First-principles data

film of cubic Mo(110) on orthorhombic HfGe₂(010) / r²SCAN+rVV10 / work of separation per unit area: 4.33 J/m2 / minimum distance across the interface d_min: 2.57 Å / contact potential difference: 0.825 eV
film of hexagonal Ti₂AlN(0001) on hexagonal WC(101̄0), lattice match 4 / r²SCAN+rVV10 / work of separation per unit area: 6.72 J/m2 / minimum distance across the interface d_min: 1.98 Å / contact potential difference: -0.527 eV
film of cubic Cu(111) on trigonal SrMg₂Sb₂(0001), lattice match 2 / r²SCAN+rVV10 (remark: this method failed a lab check: work of separation) / work of separation per unit area: 1.43 J/m2
Fm-3m CaF2(110) on Ia-3 Dy2O3(110) / r²SCAN+rVV10 / work of separation per unit area: 2.08 J/m2 / minimum distance across the interface d_min: 2.22 Å / interface dipole Δ: -0.20 eV
film of cubic PbTiO₃(100) on cubic NaCl(100), lattice match 2 / r²SCAN+rVV10 / work of separation per unit area: 0.379 J/m2 / minimum distance across the interface d_min: 2.52 Å
Ir(111) on SrO(001) (rock salt structure) / r²SCAN+rVV10 (remark: this method failed a lab check: a work of adhesion's change between two substrates) / interface separation energy: 1.03 J/m2 / work of adhesion (limited to the metal's work of cohesion): 1.03 J/m2 / wetting angle θ: 130 degrees
film of cubic HoAuSn(110) on cubic GaP(110) / r²SCAN+rVV10 / work of separation per unit area: 1.38 J/m2 / minimum distance across the interface d_min: 2.58 Å / interface dipole Δ: -0.934 eV
film of hexagonal ScTe(101̄3) on monoclinic CuAl(001) / r²SCAN+rVV10 / work of separation per unit area: 2.18 J/m2 / minimum distance across the interface d_min: 2.60 Å / contact potential difference: -1.17 eV
film of tetragonal CrO₂(110) on cubic CdSe(110) / r²SCAN+rVV10 (remark: this method failed a lab check: work of separation) / work of separation per unit area: 0.882 J/m2
film of monoclinic ZrS₃(001) on tetragonal AlInP₂(100) [zincblende (110)] / r²SCAN+rVV10 / work of separation per unit area: 0.364 J/m2 / minimum distance across the interface d_min: 2.08 Å / interface dipole Δ: -0.00594 eV
film of cubic Al(111) on hexagonal Mg(0001) / r²SCAN+rVV10 / work of separation per unit area: 1.44 J/m2 / minimum distance across the interface d_min: 2.76 Å / contact potential difference: 0.294 eV
Fd-3m Ge(110) on P-62m CaP(10-10) / r²SCAN+rVV10 / work of separation per unit area: 1.70 J/m2 / minimum distance across the interface d_min: 2.48 Å / interface dipole Δ: 2.34 eV
film of tetragonal OsAl₂(001) on tetragonal HfO₂(001) / r²SCAN+rVV10 / work of separation per unit area: 2.06 J/m2 / minimum distance across the interface d_min: 1.82 Å / interface dipole Δ: -0.767 eV
film of orthorhombic TaNi₃(010) on cubic InP(110) / r²SCAN+rVV10 (remark: this method failed a lab check: work of separation) / work of separation per unit area: 3.11 J/m2
BeO(101̄0) (wurtzite type)/In(101) interface / r²SCAN+rVV10 (remark: this method failed a lab check: a work of adhesion's change between two substrates) / interface separation energy: 0.38 J/m2 / work of adhesion (limited to the metal's work of cohesion): 0.38 J/m2
film of cubic Cs(100) on tetragonal Cu₂CdSiTe₄(001) / r²SCAN+rVV10 (remark: this method failed a lab check: work of separation) / work of separation per unit area: 1.07 J/m2